AM05 run on Tl2Te5 (space group I4/m) finished: cell volume = 491.3 Å³, number of formula units Z = 2
r2SCAN+U run on Ca2 Mo3 O8 (space group P1̄, triclinic) finished: unit-cell volume (Z = 1) = 174.6 Å³
r2SCAN meta-GGA run on Cs2 F6 K1 Sb1 (space group R3m, rhombohedral) finished: cell volume (hexagonal axes, 30 atoms) = 635.1 Å³, volume per atom = 21.17 Å³
r2SCAN+rVV10 run on Sb1 Sc1 Sr1 (space group I4/mmm, tetragonal) finished: volume of the conventional unit cell (12 atoms) = 360.5 Å³
DFT (PBEsol) run on rock-salt ScN (space group Fm-3m) finished: unit cell volume = 89.47 Å³, number of atoms in the cell = 8
PET-OMat-S+D3(BJ) (machine-learned potential) run on Br6 K2 Th1 (space group P3̄1m, trigonal) finished: volume of the conventional unit cell = 354.5 Å³, number of atoms in the cell = 9
HSE06 hybrid DFT run on Ca1 Co1 Ge1 Si2 (space group I4mm, tetragonal) finished: unit-cell volume (10 atoms) = 161.2 Å³, volume per atom = 16.12 Å³
DFT (PBEsol) run on As1 In2 P1 (space group P4̄m2, tetragonal) finished: cell volume V = 107.2 Å³, number of formula units Z = 1
r2SCAN+D3(BJ) run on Se2 Sn1 Zn1 (space group R3m, rhombohedral) finished: unit cell volume (hexagonal axes, Z = 3) = 325.2 Å³
DFT (PBEsol) run on F1 K1 O2 Se1 (space group P2₁/m, monoclinic) finished: conventional cell volume (10 atoms) = 183.1 Å³, volume per atom = 18.31 Å³
DFT (PBE) run on Al1 Cu2 Pt1 (space group P2/m, monoclinic) finished: cell volume (4 atoms) = 54.43 Å³
SevenNet-0 (machine-learned potential) run on As1 Pd2 Si1 Sr1 (space group I4mm, tetragonal) finished: cell volume V = 194.6 Å³, number of atoms in the cell = 10, volume per atom = 19.46 Å³
r2SCAN meta-GGA run on Au1 Ce1 Cu5 (space group Pnma, orthorhombic) finished: unit-cell volume = 425.6 Å³, number of formula units Z = 4
optB88-vdW run on InAlGe2 (space group P4/mmm) finished: cell volume V (4 atoms) = 86.51 Å³
PET-MAD-S 1.6+D3(BJ) (machine-learned potential) run on Al7 As3 P2 Sb2 (space group R3m, rhombohedral) finished: volume of the conventional unit cell (hexagonal axes) = 992.0 Å³, number of formula units Z = 3
SevenNet-0+D3(BJ) (machine-learned potential) run on B1 AlN finished: conventional cell volume (8 atoms) = 65.38 Å³, volume per atom = 8.172 Å³
MACE-MPA-0 (machine-learned potential) run on Al2 Ir1 Rh1 (space group P4/mmm, tetragonal) finished: unit-cell volume = 54.30 Å³, number of formula units Z = 1, volume per atom = 13.58 Å³
r2SCAN meta-GGA run on Cd2 Se5 Zn3 (space group I4̄m2, tetragonal) finished: unit cell volume = 500.8 Å³, number of atoms in the cell = 20, volume per atom = 25.04 Å³
r2SCAN meta-GGA run on Cd3 Hg1 Te4 (space group Amm2, orthorhombic) finished: cell volume = 565.3 Å³, number of atoms in the cell = 16
PET-OMat-S (machine-learned potential) run on 24R-SiC finished: unit cell volume (hexagonal axes) = 503.2 Å³, number of formula units Z = 24, volume per atom = 10.48 Å³
PET-OMat-S (machine-learned potential) run on Al2 B1 Ga1 N4 (space group Cm, monoclinic) finished: cell volume (Z = 2) = 155.0 Å³
HSE06 hybrid DFT run on C2 Li1 S2 (space group C2/m, monoclinic) finished: unit-cell volume (20 atoms) = 379.2 Å³
DFT (PBEsol) run on Pd7 Ta1 (space group I4/mmm, tetragonal) finished: cell volume (16 atoms) = 236.9 Å³, volume per atom = 14.80 Å³
vdW-DF-C09 run on As1 In6 P4 Sb1 (space group C222, orthorhombic) finished: unit cell volume (24 atoms) = 670.1 Å³, volume per atom = 27.92 Å³